formula, symmetry, theory, result
CaCdTi4O8, Amm2, r2SCAN+D3(BJ), unit-cell volume (28 atoms) 294.8 Å³
BaHfPt2, Amm2, LDA, volume of the unit cell 195.9 Å³; number of atoms in the cell 8
Cs3K3ZnSe4, P6_3mc, PBE, cell volume V (22 atoms) 830.8 Å³; volume per atom 37.76 Å³
BiCdSbO6, P312, HSE06, cell volume V 121.4 Å³; number of formula units Z 1